Calculated properties

Sr2Ag3GaSn4 (P-4m2)
functional: DFT-r2SCAN
states at the Fermi level per eV per atom of its element (Sr 4d): 0.22
states at the Fermi level per eV per atom of its element (Ag 4d): 0.057
states at the Fermi level per eV per atom of its element (Ga 4s): 0.047
states at the Fermi level per eV per atom of its element (Ga 4p): 0.084
states at the Fermi level per eV per atom of its element (Sn 5s): 0.045
states at the Fermi level per eV per atom of its element (Sn 5p): 0.38

Ti2MnGa (P4/mmm)
functional: DFT-r2SCAN
elastic constant (C11): 120 GPa
elastic constant (C12): 99.4 GPa
elastic constant (C13): 92.6 GPa
elastic constant (C33): 119 GPa
elastic constant (C44): 94.8 GPa
elastic constant (C66): 88.3 GPa

strontium ye'elimite (Sr4Al6O12(SO4)) (I-43m)
functional: DFT-r2SCAN
calculated band gap: 5.1 eV

Cu3ZnF8 (P1)
functional: DFT-r2SCAN
nearest neighbours (Cu–F): 1.83 Å
nearest neighbours (Zn–F): 1.89 Å